DFT results

At the PBEsol level, intermetallic MgZr4Ag in No. 123 shows a volume of the conventional unit cell (Z = 1) of 128.1 Å³ and a volume per atom of 21.36 Å³.
According to rigid-ion Morse (force field), magnesium zinc oxide (Mg3ZnO4) in No. 44 has a volume of the conventional unit cell of 178.5 Å³ and a number of atoms in the cell of 16.
According to HSE06+D3, perovskite KTaO3 has a volume of the conventional unit cell (5 atoms) of 62.10 Å³ and a volume per atom of 12.42 Å³.
According to HSE06, intermetallic WIr2Al in No. 123 has a volume of the conventional unit cell of 55.95 Å³, a number of atoms in the cell of 4 and a volume per atom of 13.99 Å³.
According to WC, barium lanthanum titanium nitride (BaLaTi2N5) in No. 123 has a volume of the conventional unit cell of 126.1 Å³, a number of formula units Z of 1 and a volume per atom of 14.01 Å³.
At the r²SCAN level, Zr4InC2Se in No. 187 shows a volume of the conventional unit cell (Z = 1) of 139.8 Å³.
According to PBEsol, intermetallic TaAgCuAl in No. 99 has a volume of the conventional unit cell (4 atoms) of 59.76 Å³.
At the PBE level, CuRhO2 in R-3m shows a volume of the conventional unit cell (hexagonal axes, Z = 3) of 126.3 Å³.
At the PBEsol level, vanadium telluride (VTe) in No. 63 shows a volume of the conventional unit cell (8 atoms) of 165.4 Å³.
According to PBE, copper zinc oxide (Cu2Zn3O5) in No. 44 has a volume of the conventional unit cell of 241.8 Å³ and a number of atoms in the cell of 20.
According to PET-MAD-S 1.6+D3(BJ) (machine-learned potential), aluminum tantalum niobium oxide (Al2TaNbO8) in No. 8 has a volume of the conventional unit cell of 283.4 Å³ and a number of atoms in the cell of 24.
According to LDA, CdZnSnO4 in Imma has a volume of the conventional unit cell of 347.6 Å³, a number of atoms in the cell of 28 and a volume per atom of 12.41 Å³.
At the MACE-MPA-0 (machine-learned potential) level, intermetallic LiNi2Au9 in No. 164 shows a volume of the conventional unit cell of 198.4 Å³ and a number of atoms in the cell of 12.
According to r²SCAN, tantalum niobium carbide (TaNbC) in No. 156 has a volume of the conventional unit cell of 41.88 Å³ and a number of formula units Z of 1.
At the PBE+D3 level, AgAsSe2 in No. 166 shows a volume of the conventional unit cell (hexagonal axes) of 249.7 Å³ and a number of formula units Z of 3.
According to r2SCAN+rVV10, yttrium scandium telluride (YScTe3) in No. 11 has a volume of the conventional unit cell of 325.1 Å³ and a number of formula units Z of 2.
At the PET-OMat-S (machine-learned potential) level, Heusler Ni2VAl shows a volume of the conventional unit cell of 193.6 Å³ and a number of atoms in the cell of 16.
According to r²SCAN, intermetallic ScPt2Be3 in No. 191 has a volume of the conventional unit cell of 79.86 Å³ and a number of formula units Z of 1.
According to r²SCAN, Ag2BeSiS4 in No. 82 has a volume of the conventional unit cell of 305.8 Å³ and a number of atoms in the cell of 16.
At the PBE level, intermetallic Sc4Ni5Sn4 in No. 215 shows a volume of the conventional unit cell of 237.6 Å³, a number of atoms in the cell of 13 and a volume per atom of 18.28 Å³.
According to r2SCAN+D4, PtI2 in Pnnm has a volume of the conventional unit cell of 203.9 Å³ and a number of formula units Z of 2.
According to r²SCAN, double perovskite Cs2NaFeCl6 in Fm-3m has a volume of the conventional unit cell (40 atoms) of 1117 Å³.
At the HSE06 level, intermetallic V6Cr2Mo3In in No. 71 shows a volume of the conventional unit cell of 331.6 Å³ and a number of atoms in the cell of 24.
According to BEEF-vdW, stannite Cu2CoSnS4 has a volume of the conventional unit cell of 323.7 Å³ and a number of formula units Z of 2.
At the r2SCAN+rVV10 level, intermetallic Ba4Pd2CuZn in No. 187 shows a volume of the conventional unit cell of 291.4 Å³, a number of formula units Z of 1 and a volume per atom of 36.42 Å³.
According to PET-MAD-S 1.6 (machine-learned potential), potassium platinum bromide (K2PtBr4) in No. 123 has a volume of the conventional unit cell (Z = 1) of 235.5 Å³ and a volume per atom of 33.64 Å³.
At the r²SCAN level, intermetallic Nb6RhPt in No. 200 shows a volume of the conventional unit cell (Z = 1) of 137.2 Å³.
According to r²SCAN, intermetallic HfZr4Au in No. 123 has a volume of the conventional unit cell (6 atoms) of 132.1 Å³ and a volume per atom of 22.01 Å³.
According to WC, BaB2ZrS3O3 in No. 1 has a volume of the conventional unit cell of 172.7 Å³, a number of formula units Z of 1 and a volume per atom of 17.27 Å³.
At the LDA level, MoC in P63/mmc shows a volume of the conventional unit cell (Z = 2) of 46.28 Å³.
According to r²SCAN, hafnium nickel silicide (HfNi4Si2) in No. 136 has a volume of the conventional unit cell of 172.6 Å³ and a number of formula units Z of 2.
According to MACE-MPA-0+D3(BJ) (machine-learned potential), strontium calcium titanium oxide (Sr2CaTi2O7) in No. 107 has a volume of the conventional unit cell of 303.7 Å³, a number of atoms in the cell of 24 and a volume per atom of 12.65 Å³.